| formula | symmetry | theory | result |
|---|---|---|---|
| FeRhTi$_2$ | P4/mmm, No. 123 | DFT-r2SCAN | nearest neighbours (Ti–Fe) 2.58 Å; nearest neighbours (Ti–Rh) 2.68 Å |
| Bi$_2$Pd$_8$Pt | Immm, No. 71 | DFT-r2SCAN | nearest neighbours (Pd–Pt) 2.74 Å; nearest neighbours (Pd–Pd) 2.75 Å; nearest neighbours (Pd–Bi) 2.77 Å |
| Cu$_6$MnS$_8$Ta | P-4m2, No. 115 | DFT-r2SCAN | nearest neighbours (Mn–S) 2.18 Å; nearest neighbours (Cu–S) 2.29 Å; nearest neighbours (Ta–S) 2.31 Å |
| Ga$_6$HfSc | P4/mmm, No. 123 | DFT-r2SCAN | nearest neighbours (Ga–Ga) 2.87 Å; nearest neighbours (Sc–Ga) 2.87 Å; nearest neighbours (Hf–Ga) 2.88 Å |
| O$_7$V$_3$Zn | Pnma, No. 62 | r²SCAN+U | nearest neighbours (V–O) 1.63 Å; nearest neighbours (Zn–O) 1.99 Å |
| CePd5Al2 | I4/mmm | DFT-r2SCAN | nearest neighbours (Pd–Al) 2.56 Å; nearest neighbours (Ce–Pd) 2.95 Å |
| Al$_3$GeSc$_2$ | R-3m, No. 166 | DFT-r2SCAN | nearest neighbours (Al–Ge) 2.65 Å; nearest neighbours (Sc–Al) 3.09 Å |
| Ge$_2$IrRhY$_2$ | Pmc2$_1$, No. 26 | DFT-r2SCAN | nearest neighbours (Rh–Ge) 2.52 Å; nearest neighbours (Ir–Ge) 2.54 Å; nearest neighbours (Y–Ge) 2.98 Å |